Simulation summary

At the r2SCAN meta-GGA level, Pt7MgSb2P2 [I4/mmm, no. 139] shows an energy above hull of 7 meV/atom, a cohesive energy of 5.05 eV/atom, a states at Fermi level of 0.45 per eV per atom, an unenhanced Sommerfeld coefficient of 12.7 mJ/(mol K²), a density of 12.85 g/cm³ and a formation energy with spin-orbit coupling of -0.578 eV/atom.
At the r2SCAN meta-GGA level, Mo2Y [Fd-3m, no. 227] shows an energy above hull of 157 meV/atom, a cohesive energy of 4.97 eV/atom, a states at Fermi level of 0.99 per eV per atom, an unenhanced Sommerfeld coefficient of 7.02 mJ/(mol K²) and a density of 7.87 g/cm³.